Calculated properties

Calculations on the point defect Sn(Sb) (site 5 of 7) in In2Ga5Sb7 (#1) (1 in 14) with r2SCAN yield a substitution energy of 0.72 eV. Calculations on Sc6NiTe2 (#189) with r2SCAN yield a principal EFG component Vzz at the Ni site of 8.08 ×10²¹ V/m², an asymmetry parameter of the electric field gradient at Ni of 0.00, a size of the Ni NMR quadrupolar coupling CQ of 31.6 MHz, a position of the highest-frequency peak in the nickel NQR spectrum of 15.8 MHz, a principal EFG component Vzz at the Te site of -10.1 ×10²¹ V/m² and an asymmetry parameter of the electric field gradient at Te of 0.00. With r2SCAN, we obtain for La3Rh2AgIn3 (#189) a G of 28.3 GPa, an elastic modulus of 76.1 GPa, a ν of 0.34, a density of 8.27 g/cm^3, a bulk modulus of 80.6 GPa and an elastic anisotropy index Aᵁ of 0.43. Calculations on calcite-type NaNO3 with r2SCAN+rVV10 yield a magnetic moment of 0.00 μ_B/atom. With r2SCAN, we obtain for YCuGe (#194) a Re(ε) at 633 nm of -7.1 and an imaginary part of the relative permittivity at 633 nm of 18. With HSE06, we obtain for TiPt4SSe9 (#156) a calculated Eg of 0.00 eV. With r2SCAN+SOC, we obtain for Nb2Fe3Ru (#194) an iron orbital moment m_orb for S ∥ a of 0.058 Bohr magnetons. Calculations on a self-trapped hole polaron in YCuTe2 (#156) with r2SCAN+rVV10 (remark: no self-trapped carrier was found) yield a trapping energy of 0.00 eV. Calculations on HfZr2Pd4As4 (#6) (+1.5% uniaxial strain along [001]) with PBEsol yield a V/N of 17.8 Å³ per atom. Calculations on the point defect V(C) in 10H-SiC (#156) (site 1a at 0 0 0.48) with r2SCAN with HSE06 band edges yield an unpaired-electron count n_unp at a net charge of +2 of 0.00, an unpaired-electron count n_unp at a net charge of +1 of 1, an unpaired-electron count n_unp at a net charge of 0 of 0.00, an unpaired-electron count n_unp at a net charge of -1 of 1 and an unpaired-electron count n_unp at a net charge of -2 of 0.00. With r2SCAN+rVV10, we obtain for Rb6BaI8 (Fm-3m) a mean atoms-in-molecules (AIM) basin volume for Rb of 30.8 Å^3, a mean atoms-in-molecules (AIM) basin volume for Ba of 29.4 Å^3 and a mean atoms-in-molecules (AIM) basin volume for I of 62.6 Å^3. With r2SCAN, we obtain for a (10-10)-oriented LiSrP surface (#194) (top layer Li (out of LiP), then P (out of LiP) and 2 Sr) a vertical relaxation of surface lithium (negative towards the centre of the slab) of -0.07 Å.